Computed values

| formula | symmetry | theory | remark | result |
|---|---|---|---|---|
| SnRbKCl6 | P3m1 | HSE06 | - | cell volume V 279.5 Å³; number of formula units Z 1 |
| RuHfSr3O7 | I4mm | PBE | - | cell volume V 341.6 Å³; number of formula units Z 2 |
| GaKI4 | P21/c | r2SCAN+rVV10 | - | cell volume V 1003 Å³; number of formula units Z 4 |
| Ca3SnTe4 | R-3m | r2SCAN | - | cell volume V (hexagonal axes, Z = 3) 784.6 Å³; volume per atom 32.69 Å³ |
| AlInN2 | P-4m2 | MACE-MPA-0 (machine-learned potential) | - | cell volume V 51.74 Å³; number of formula units Z 1 |
| CuGd | Pm-3m | r2SCAN | - | cell volume V (2 atoms) 42.50 Å³ |
| Rh4Sc5Si6 | Immm | r2SCAN+rVV10 | - | cell volume V (30 atoms) 486.9 Å³; volume per atom 16.23 Å³ |
| C19H13Br2N3O2 | C2/c | r2SCAN+rVV10 | - | cell volume V (Z = 4) 1746 Å³ |
| PbHfO3 | R-3 | HSE06 | doubtful: it relaxed to a cell whose proportions differ from the given one's by over 8% | cell volume V (hexagonal axes, Z = 6) 586.2 Å³ |
| Ir2V | C2/m | PET-OMAD-S (machine-learned potential) | - | cell volume V (Z = 4) 162.8 Å³; volume per atom 13.57 Å³ |
| face-centered cubic Cu | - | RPBE | - | cell volume V (4 atoms) 49.73 Å³ |
| Ca2MgPAs | Cmc21 | r2SCAN | - | cell volume V (Z = 4) 491.1 Å³; volume per atom 24.55 Å³ |
| InGd3Si | I4/mcm | r2SCAN | - | cell volume V (80 atoms) 2142 Å³ |
| hexagonal ZnS | - | PBEsol | - | cell volume V (Z = 2) 77.08 Å³ |
| AgCrK2Br6 | Fm-3m | PBEsol | - | cell volume V 1144 Å³; number of atoms in the cell 40 |
| WBaO4 | P21/m | PBEsol | - | cell volume V 173.8 Å³; number of atoms in the cell 12 |
| jadeite (NaAlSi2O6) | C2/c | PBE | - | cell volume V 417.2 Å³; number of atoms in the cell 40 |
| Ti5AlSiC3 | R3m | SevenNet-l3i5 (machine-learned potential) | - | cell volume V (hexagonal axes) 387.0 Å³; number of formula units Z 3 |
| Zn3MgC4N8 | R-3m | vdW-DF2 | - | cell volume V (hexagonal axes, 48 atoms) 553.0 Å³; volume per atom 11.52 Å³ |
| PtRbCsI6 | F-43m | r2SCAN | - | cell volume V (Z = 4) 1510 Å³ |
| Fe2Np | Fd-3m | PBEsol | - | cell volume V 314.8 Å³; number of atoms in the cell 24 |
| AlCu | R-3m | vdW-DF-cx | - | cell volume V (hexagonal axes, 6 atoms) 80.89 Å³ |
| chalcopyrite GaCuTe2 | I-42d | rSCAN | - | cell volume V 436.0 Å³; number of atoms in the cell 16 |
| LaSbS2Br2 | P21/c | revPBE+D3 | - | cell volume V (Z = 8) 1284 Å³; volume per atom 26.74 Å³ |
| Mg12Co5Ni | C222 | EAM (force field) | doubtful: it relaxed to a cell whose proportions differ from the given one's by over 8% | cell volume V 689.0 Å³; number of formula units Z 2 |
| Co2Fe15Dy2 | R-3m | PBE | - | cell volume V (hexagonal axes, 57 atoms) 759.8 Å³; volume per atom 13.33 Å³ |
| VTaSiGe | Pmmm | PBE | - | cell volume V 121.2 Å³; number of formula units Z 2 |
| PdBiLaS5 | Pmmn | r2SCAN+rVV10 | - | cell volume V 351.0 Å³; number of atoms in the cell 16; volume per atom 21.94 Å³ |
| Sr4SiP4 | P-43n | r2SCAN+rVV10 | - | cell volume V 1909 Å³; number of atoms in the cell 72; volume per atom 26.52 Å³ |
| Nb3SeTe8 | C2/m | r2SCAN+D3(BJ) | - | cell volume V (24 atoms) 666.6 Å³ |
| CaBGeC | P4/nmm | PBEsol | - | cell volume V (8 atoms) 118.6 Å³ |
| Sn2CdCa4 | R-3m | PBEsol | - | cell volume V (hexagonal axes, Z = 3) 636.4 Å³ |